Calculated properties

Task: estimate the r2SCAN meta-GGA result for CuNi2Cr (P4/mmm).
Answer: maximum ρλ over the transport axes 22.3 ×10⁻¹⁶ Ω m²

Task: estimate the r2SCAN meta-GGA result for AuCu2Pt (Pmmm).
Answer: maximum ρλ over the transport axes 11.8 ×10⁻¹⁶ Ω m²

Task: estimate the r2SCAN meta-GGA result for MgLa3N3 (P4/mmm).
Answer: maximum ρλ over the transport axes 36.9 ×10⁻¹⁶ Ω m² and current spin polarisation P -33 %

Q: What does r2SCAN meta-GGA give for Cu4Pt4Rh (I4/mmm)?
A: The maximum ρλ over the transport axes is 10.3 ×10⁻¹⁶ Ω m².

Task: estimate the r2SCAN meta-GGA result for Rh3V2Si (Cmmm).
Answer: maximum ρλ over the transport axes 64.9 ×10⁻¹⁶ Ω m² and current spin polarisation P -16 %

Task: estimate the r2SCAN meta-GGA result for SnAl4Au3Ba2 (P-4m2).
Answer: maximum ρλ over the transport axes 39.1 ×10⁻¹⁶ Ω m²

Task: estimate the r2SCAN meta-GGA result for BiPd6Sb (Pmma).
Answer: maximum ρλ over the transport axes 21.0 ×10⁻¹⁶ Ω m²

Q: What does r2SCAN meta-GGA give for IrNa2K3O6 (C2/m)?
A: The maximum ρλ over the transport axes is 67.3 ×10⁻¹⁶ Ω m² and the current spin polarisation P is 100 %.

Task: estimate the r2SCAN+rVV10 result for Sr3Au4Bi2 (C2/m).
Answer: maximum ρλ over the transport axes 459 ×10⁻¹⁶ Ω m²

Q: What does r2SCAN meta-GGA give for ZrCoIn5 (P4/mmm)?
A: The maximum ρλ over the transport axes is 27.5 ×10⁻¹⁶ Ω m².

Q: What does r2SCAN meta-GGA give for CaRh2Zn3 (P6/mmm)?
A: The maximum ρλ over the transport axes is 28.1 ×10⁻¹⁶ Ω m².

Task: estimate the r2SCAN meta-GGA result for Sr2RhPd4Sn3 (P-4m2).
Answer: maximum ρλ over the transport axes 23.5 ×10⁻¹⁶ Ω m²

Task: estimate the r2SCAN meta-GGA result for PtPdLaCa (Amm2).
Answer: maximum ρλ over the transport axes 20.3 ×10⁻¹⁶ Ω m²

Q: What does r2SCAN meta-GGA give for Co2ThAs2 (P4/nmm)?
A: The maximum ρλ over the transport axes is 140 ×10⁻¹⁶ Ω m².

Q: What does r2SCAN meta-GGA give for ZnFe3V2 (P4/mmm)?
A: The maximum ρλ over the transport axes is 41.4 ×10⁻¹⁶ Ω m².

Q: What does r2SCAN meta-GGA give for Zr6Rh5Ir (Immm)?
A: The maximum ρλ over the transport axes is 13.9 ×10⁻¹⁶ Ω m².

Task: estimate the r2SCAN meta-GGA result for CaPdAlGe2 (I-4m2).
Answer: maximum ρλ over the transport axes 27.7 ×10⁻¹⁶ Ω m²

Task: estimate the r2SCAN meta-GGA result for Sc3S2 (R-3c).
Answer: maximum ρλ over the transport axes 24.3 ×10⁻¹⁶ Ω m²

Q: What does r2SCAN meta-GGA give for Au4Pd3Zr2 (C2/m)?
A: The maximum ρλ over the transport axes is 27.0 ×10⁻¹⁶ Ω m².

Q: What does r2SCAN meta-GGA give for NiLa2CaSr (P4/mmm)?
A: The maximum ρλ over the transport axes is 22.9 ×10⁻¹⁶ Ω m².

Task: estimate the r2SCAN meta-GGA result for Au2VTa2 (I4/mmm).
Answer: maximum ρλ over the transport axes 18.9 ×10⁻¹⁶ Ω m²

Task: estimate the r2SCAN meta-GGA result for Al2IrSc8 (Immm).
Answer: maximum ρλ over the transport axes 41.8 ×10⁻¹⁶ Ω m² and current spin polarisation P 13 %